Within r2SCAN, orthorhombic rubidium palladium sulfide Rb2Pd3S4 (Fddd, #70) is found to have a gap slope with pressure of -6.2 meV/GPa, a computed gap slope with log volume of 0.14 eV, a computed least direct gap slope with log volume of 0.36 eV and a hydrostatic bulk modulus of 22.8 GPa.

Within r2SCAN, monoclinic magnesium cadmium oxide Mg5CdO6 (C2/m, #12) (600 K) is found to have a frequency below which heat is carried (50%) of 87 cm-1 and a frequency below which heat is carried (90%) of 330 cm-1.

Within HSE06, trigonal Ti-Mo-Al compound Ti3MoAl2 (P-3m1, #164) (uniaxially strained by +0.75% along [0001]) is found to have a computed band gap of 0.00 eV.

delafossite CoPdO2 (R-3m) was studied in LDA, where its elastic constant C33 equals 631 GPa, its elastic constant C44 equals 66.3 GPa and its elastic constant C66 equals 106 GPa.

tetragonal Fe-Co compound Fe4Co5 (I4/mmm, #139) was studied in r2SCAN, where its bulk modulus equals 202 GPa.

The (110) surface of monoclinic niobium vanadium carbide Nb4VC5 (C2/m, #12) (5.9 Å thick) was studied in r2SCAN, where its work function equals 3.69 eV.

Within r2SCAN, orthorhombic Ta-W-Fe compound Ta4W3Fe (Pmmm, #47) is found to have a resistivity times mean free path along worst axis of 20.6 ×10⁻¹⁶ Ω m².

rhombohedral zirconium oxide Zr3O (R32, #155) was studied in r2SCAN, where its elastic constant (C11) equals 218 GPa, its elastic constant (C12) equals 112 GPa, its elastic constant (C13) equals 90.5 GPa, its elastic constant (C33) equals 242 GPa, its elastic constant (C44) equals 81.1 GPa and its elastic constant (C14) equals -10.1 GPa.

Within r2SCAN, benitoite-type KCaP3O9 is found to have a computed least direct gap of 6.03 eV.

Within r2SCAN, TaMoCo5Pt (C2) is found to have a density of states within about 0.4 eV of the Fermi level of 0.628 states/eV per atom, a spin polarisation near the Fermi level of -11.47 % and a largest spin moment on one atom of 1.175 μB.

Sr3AlN3 (P21/c) was studied in r2SCAN+rVV10, where its bulk modulus equals 89 GPa.

Within G₀W₀@r2SCAN, cubic Sn-Bi compound SnBi3 (Im-3m, #229) is found to have a lifetime of electrons at 2 eV by G0W0 of 9.1 fs, an inelastic mean free path of electrons at 2 eV by G0W0 of 15.1 nm, an inelastic mean free path of electrons at 5 eV by G0W0 of 2.9 nm, a lifetime of holes at 2 eV by G0W0 of 6.5 fs and an inelastic mean free path of holes at 2 eV by G0W0 of 7.0 nm.

monoclinic Hf-Zr-Bi compound HfZrBi4 (P2/m, #10) was studied in r2SCAN+rVV10, where its wavelength (dip in reflectance) equals 460 nm and its reflectance (dip in reflectance) equals 54 %.

Within r2SCAN, hexagonal vanadium zinc carbide V6Zn2C (P-62m, #189) is found to have an interband ε2 (3 eV) of 21 and an interband ε2 (5 eV) of 7.9.

A Mg atom occupying an Ac lattice site in monoclinic Ac3Si2S8I (C2/c, #15) (8f site at (0.2, 0.38, 0.68), most favorable growth conditions for the defect) was studied in r2SCAN+rVV10 with HSE06 band edges, where its formation energy with Fermi level in mid gap equals 1.04 eV.

Within r2SCAN+rVV10, orthorhombic Ba-Au-Bi compound Ba3AuBi3 (Imm2, #44) is found to have a reflectance (450 nm) of 42 %, a reflectance (550 nm) of 42 %, a reflectance (633 nm) of 45 % and a reflectance (650 nm) of 46 %.

Within HSE06 with spin–orbit coupling, holes in the valence band of cubic barium magnesium uranium oxide Ba2MgUO6 (Fm-3m, #225) (remark: The holes are so heavy that they may hop rather than move in bands, which the calculation assumes) is found to have a Seebeck coefficient at 900 K (doping 1e+18 per cm³) of 854 μV/K, a Seebeck coefficient at 900 K (doping 1e+19 per cm³) of 656 μV/K, a Seebeck coefficient at 900 K (doping 1e+20 per cm³) of 457 μV/K and a Seebeck coefficient at 900 K (doping 1e+21 per cm³) of 256 μV/K.

Within HSE06, a Zn atom occupying an In lattice site in bixbyite In2O3 (Ia-3, #206) (Wyckoff position 24d at (0.28, 0, 0.25)) is found to have a transition level above valence band (+2/+1) of 0.64 eV, a transition level below conduction band (+2/+1) of 1.96 eV, a transition level above valence band (+1/-1) of 1.14 eV and a transition level below conduction band (+1/-1) of 1.45 eV.

Within PET-MAD-S 1.6 (machine-learned potential), Mg2Y3 (P4/mmm) is found to have a bulk modulus of 39 GPa.

Within r2SCAN, orthorhombic hafnium ruthenium silicide HfRuSi (Ima2, #46) is found to have an elastic constant (C44) of 122 GPa, an elastic constant (C55) of 135 GPa and an elastic constant (C66) of 140 GPa.

Within SCAN, tetragonal scandium indium aluminum nitride ScInAl2N4 (P4/mmm, #123) is found to have a mean electron mass of 0.28 electron masses.

Within r2SCAN+rVV10, orthorhombic SrSnOTe (Pnma, #62) is found to have a shear modulus of 20.5 GPa, a Young's modulus of 50.6 GPa, a Poisson ratio of 0.24, a density of 5.63 g/cm³, a hydrostatic bulk modulus of 28.9 GPa and a universal anisotropy index of 2.8.

Within r2SCAN, monoclinic Mg-Ti-Pd compound Mg2TiPd8 (C2/m, #12) is found to have an absorption of a small sphere in water (400 to 700 nm) of 12 μm²/μm³ and an absorption of a small sphere in water (700 to 1350 nm) of 3.5 μm²/μm³.

orthorhombic Y-Pt-Bi compound Y5PtBi2 (Pnma, #62) was studied in r2SCAN+rVV10, where its volume equals 28.0 Å³ per atom.